| Compound | Symmetry | Method | Remark | Magnetic moment per formula unit [μB] |
|---|---|---|---|---|
| NbCoAg | P6_3/mmc | DFT (PBEsol) | another spin order may be lower | 1.05 |
| NiIr7 | Fm-3m | MS0 | - | 2.30 |
| Ba3CaRu2O9 | P-3m1 | r2SCAN meta-GGA | - | 0.00 |
| La4CuSi3 | Pmm2 | r2SCAN meta-GGA | - | 0.03 |
| CoPtFe6 | P-6m2 | HSE06 hybrid DFT | not the ground state | 20.52 |
| Mg14Sb9 | R-3m | r2SCAN+rVV10 | - | 0.00 |
| Ca2Ni2CuSi4 | Cmcm | r2SCAN meta-GGA | - | 0.00 |
| La3TlGe | P6_3/mmc | r2SCAN meta-GGA | - | 0.00 |
| LiTbO2 | Pnma | r2SCAN meta-GGA | 4f moments left out | 0.00 |
| GeS2 | I-42d | HSE06 hybrid DFT | - | 0.00 |
| CdZnS2 | P-4m2 | r2SCAN meta-GGA | - | 0.00 |
| MnCu2SiS4 | Pmn2_1 | r2SCAN meta-GGA | other calculations of this phase find no net moment | 5.00 |
| NaBiF4 | P4/mmm | HSE06 hybrid DFT | - | 0.00 |
| TlBi23Al8O48 | P1 | r2SCANh | - | 0.00 |
| BaMgGe | Pnma | r2SCAN meta-GGA | - | 0.00 |
| DyPoBr | Pmmn | r2SCAN+rVV10 | 4f moments left out | 0.00 |